Crystal, Symmetry, Case, experiment, Method, Remark, Result
PtHf3S6Se2, C2/m, -, -, r²SCAN+rVV10, -, lattice constant a 24.13 Å; lattice constant b 3.638 Å; lattice constant c 6.206 Å; density 6.797 g/cm³; mean distance to the nearest neighbour 2.503 Å; β of the conventional cell 104.2 °
GaRh3Y2Ge4, P-4m2, -, -, r2SCAN, -, lattice constant a 4.154 Å; lattice constant c 10.33 Å
Co5Cu, Cmmm, -, -, r2SCAN, -, lattice constant a 3.609 Å; lattice constant b 10.06 Å; lattice constant c 3.616 Å; density 9.062 g/cm³; mean distance to the nearest neighbour 2.441 Å; shortest distance from Co to its first shell of neighbours 2.416 Å
L12 Pd3Fe, -, -, "a = 3.851 Å (cP4, L1_2 type)", RPBE, -, lattice constant a 3.927 Å
ordered In0.2Al0.8P0.2Sb0.8, I-4, -, -, HSE06, -, lattice constant a 9.617 Å; lattice constant c 6.093 Å; density 4.366 g/cm³; mean distance to the nearest neighbour 2.550 Å
Zn3HgCd2S6, Pm, "Cl dopant on a S site (site 4 of 6), 16.7% Cl", -, r2SCAN, -, lattice constant a 6.867 Å; lattice constant b 3.961 Å; lattice constant c 10.27 Å; mean distance from the doped site to its 4 nearest neighbours 2.679 Å; change in volume per atom 3.717 %
RhIr3La2Ge4, P-4m2, at 5 GPa, -, r2SCAN, -, lattice constant a 4.253 Å; lattice constant c 10.04 Å; density 11.41 g/cm³; mean distance to the nearest neighbour 2.617 Å
Al3Ga2N3P2, R3m, -, -, r2SCAN, -, lattice constant a 3.399 Å; lattice constant c 42.57 Å; density 3.794 g/cm³; mean distance to the nearest neighbour 2.002 Å
ordered AlP0.5As0.5, R3m, -, -, r2SCAN, -, lattice constant a 3.940 Å; lattice constant c 19.31 Å; density 3.067 g/cm³; mean distance to the nearest neighbour 2.392 Å; shortest distance from P to its first shell of neighbours 2.371 Å; longest distance from P to its first shell of neighbours 2.397 Å
Ta3HfGe2, Fmm2, -, -, r2SCAN, -, lattice constant a 5.232 Å; lattice constant b 8.939 Å; lattice constant c 8.850 Å; density 13.90 g/cm³; mean distance to the nearest neighbour 2.673 Å; mean distance from Ge to its 10 nearest neighbours 2.687 Å
ZnCu2SiS2Se2, Fmm2, at 4 GPa, -, HSE06, -, lattice constant a 7.432 Å; lattice constant b 7.582 Å; lattice constant c 10.71 Å; density 4.870 g/cm³; mean distance to the nearest neighbour 2.224 Å; shortest distance from Zn to its first shell of neighbours 2.358 Å
Al2PSb, R3m, +1.2% biaxial strain in the (0001) plane, -, r2SCAN, -, lattice constant a 4.162 Å; lattice constant c 20.16 Å; density 3.404 g/cm³; mean distance to the nearest neighbour 2.462 Å; shortest distance from Sb to its first shell of neighbours 2.607 Å; longest distance from Sb to its first shell of neighbours 2.664 Å
CO (carbon monoxide), Pnma, -, -, HSE06+D3, doubtful: two programs disagree under rVV10, lattice constant a 7.593 Å; lattice constant b 5.824 Å; lattice constant c 3.952 Å
chalcopyrite cadmium germanium arsenide, I-42d, -, "a = 5.943, c = 11.217 Å (chalcopyrite, 298 K), density = 5.6 g/cm³ (chalcopyrite, 298 K, crystalline)", PBEsol, -, lattice constant a 5.942 Å; lattice constant c 11.31 Å; density 5.569 g/cm³; mean distance to the nearest neighbour 2.491 Å
Ga6AsSb5, C222, -, -, r2SCAN, -, lattice constant a 6.059 Å; lattice constant b 18.16 Å; lattice constant c 6.057 Å; density 5.491 g/cm³; mean distance to the nearest neighbour 2.585 Å
Al3CuNb2, R-3m, -, -, r2SCAN, -, lattice constant a 5.125 Å; lattice constant c 11.93 Å